First-principles data

Task: estimate the r2SCAN meta-GGA result for BiSF (space group No. 194).
Answer: conventional cell volume 260.4 Å³ and number of atoms in the cell 12

Task: estimate the PET-OMat-S (machine-learned potential) result for CdZn$_5$Se$_6$ (space group No. 157).
Answer: conventional cell volume 295.1 Å³ and number of formula units Z 1

Task: estimate the DFT (PBEsol) result for ZrSi2N4 (space group Fd-3m).
Answer: volume of the conventional unit cell 559.2 Å³, number of atoms in the cell 56 and volume per atom 9.986 Å³

Task: estimate the CHGNet 0.3.0 (machine-learned potential) result for hexagonal Na$_3$Sb (space group No. 194).
Answer: conventional cell volume (8 atoms) 242.9 Å³

Q: What does r²SCAN+rVV10 give for Bi$_2$CdCs$_4$ (space group No. 166)?
A: The unit cell volume (hexagonal axes, 21 atoms) is 1184 Å³.

Q: What does r2SCAN meta-GGA give for K5AgO2I2 (space group Pbam)?
A: The unit cell volume (Z = 2) is 558.2 Å³.

Task: estimate the DFT (PBEsol) result for ScAl$_2$N$_3$ (space group No. 156).
Answer: volume of the conventional unit cell 139.8 Å³, number of formula units Z 2 and volume per atom 11.65 Å³

Q: What does r2SCAN meta-GGA give for InCuPdTi (space group No. 216)?
A: The unit-cell volume is 251.2 Å³ and the number of formula units Z is 4.

Q: What does vdW-DF-cx give for Zn$_2$Ru$_2$LaC (space group No. 123)?
A: The conventional cell volume (6 atoms) is 93.05 Å³ and the volume per atom is 15.51 Å³.

Task: estimate the r2SCAN meta-GGA result for La$_5$TlTe$_8$ (space group No. 82).
Answer: volume of the unit cell (Z = 2) 937.7 Å³

Q: What does HSE06 hybrid DFT give for WYN$_3$ (space group No. 12)?
A: The volume of the conventional unit cell is 285.8 Å³, the number of formula units Z is 4 and the volume per atom is 14.29 Å³.

Task: estimate the DFT (PBEsol) result for Co$_2$Mn$_2$SiGe (space group No. 187).
Answer: conventional cell volume 68.29 Å³, number of formula units Z 1 and volume per atom 11.38 Å³

Q: What does DFT (PBE) give for InGa3B4O12 (space group R32)?
A: The unit-cell volume (hexagonal axes) is 586.4 Å³ and the number of formula units Z is 3.

Q: What does PET-MAD-S 1.6 (machine-learned potential) give for ZnMg$_3$Te$_4$ (space group No. 25)?
A: The cell volume V is 258.8 Å³ and the number of formula units Z is 1.

Q: What does r²SCAN+rVV10 give for TaBS (space group No. 160)?
A: The unit cell volume (hexagonal axes) is 250.2 Å³ and the number of formula units Z is 6.

Q: What does MACE-MPA-0 (machine-learned potential) give for Zn$_4$RbAs$_3$ (space group No. 123)?
A: The unit cell volume (Z = 1) is 187.9 Å³ and the volume per atom is 23.48 Å³.